First-principles data

Formula	Space group	Theory	Remark	Result
Tl<sub>2</sub>HfCl<sub>4</sub>Br<sub>2</sub>	C2/m, no. 12	LDA	-	volume of the unit cell (Z = 2) 471.1 Å³; volume per atom 26.17 Å³
TaNbNi	Fmmm, no. 69	PBEsol	-	volume of the unit cell 365.7 Å³; number of formula units Z 8
cubic BaFeO3	Pm-3m	r2SCAN	-	volume of the unit cell 61.15 Å³; number of atoms in the cell 5
Li<sub>3</sub>Ru	Cmcm, no. 63	r2SCAN	-	volume of the unit cell (Z = 4) 264.0 Å³
CoCu<sub>2</sub>	P-3m1, no. 164	PBEsol	-	volume of the unit cell (Z = 1) 32.98 Å³
Fe<sub>5</sub>Sn<sub>2</sub>Si	Cmmm, no. 65	PET-OMat-S (machine-learned potential)	not the ground state	volume of the unit cell 214.4 Å³; number of formula units Z 2
Ba<sub>2</sub>Sr<sub>2</sub>P<sub>2</sub>O	I4/mmm, no. 139	mBEEF	-	volume of the unit cell 402.7 Å³; number of atoms in the cell 14
ordered SrPbSi<sub>0.5</sub>Ge<sub>0.5</sub>	Pmn2<sub>1</sub>, no. 31	r2SCAN	-	volume of the unit cell 350.7 Å³; number of atoms in the cell 12
BaPtS<sub>6</sub>	P-1, no. 2	r2SCAN	-	volume of the unit cell (8 atoms) 240.9 Å³; volume per atom 30.11 Å³
Sr<sub>2</sub>NiI<sub>6</sub>	C2/m, no. 12	r2SCAN+rVV10	-	volume of the unit cell 637.4 Å³; number of formula units Z 2; volume per atom 35.41 Å³
PtIr2NiSi4	Pm	PBE	-	volume of the unit cell (Z = 1) 114.3 Å³
FeCo<sub>2</sub>Ni	P4/mmm, no. 123	PBE	-	volume of the unit cell 44.34 Å³; number of atoms in the cell 4
Ti<sub>2</sub>SeS	P-6m2, no. 187	PET-OMat-S (machine-learned potential)	-	volume of the unit cell 64.03 Å³; number of formula units Z 1; volume per atom 16.01 Å³
PdNi<sub>5</sub>Sn<sub>2</sub>	Pmm2, no. 25	PBE	-	volume of the unit cell (Z = 1) 109.1 Å³
SrHg3	P63/mmc	r2SCAN+rVV10	-	volume of the unit cell 210.8 Å³; number of formula units Z 2
AuAsP<sub>2</sub>O<sub>7</sub>	C2, no. 5	SevenNet-l3i5+D3(BJ) (machine-learned potential)	-	volume of the unit cell 290.9 Å³; number of formula units Z 2
Pt4Zn	I4/m	MS-PBEl	-	volume of the unit cell 146.5 Å³; number of atoms in the cell 10; volume per atom 14.65 Å³
halite (sodium chloride)	-	PBE	-	volume of the unit cell 185.3 Å³; number of formula units Z 4; volume per atom 23.17 Å³
RbOH·2H2O	I4mm	r2SCAN	-	volume of the unit cell (Z = 2) 175.5 Å³; volume per atom 9.750 Å³
KRbNa<sub>2</sub>ZrS<sub>3</sub>Se	Cm, no. 8	vdW-DF3-opt1	doubtful: the cells may differ in a second way, such as a distortion that only some of them made, so their differences needn't come from the stated change	volume of the unit cell 618.3 Å³; number of formula units Z 2; volume per atom 34.35 Å³
AgCrIO<sub>6</sub>	P-31c, no. 163	r2SCAN	-	volume of the unit cell (Z = 2) 221.4 Å³; volume per atom 12.30 Å³
HfTe	P-6m2, no. 187	r2SCAN	-	volume of the unit cell (2 atoms) 46.89 Å³; volume per atom 23.44 Å³
La<sub>3</sub>Ni<sub>2</sub>N<sub>3</sub>SbP	Cmcm, no. 63	r2SCAN	-	volume of the unit cell 682.4 Å³; number of atoms in the cell 40; volume per atom 17.06 Å³
PtMo2O8	Pnnm	HSE06	-	volume of the unit cell (22 atoms) 363.2 Å³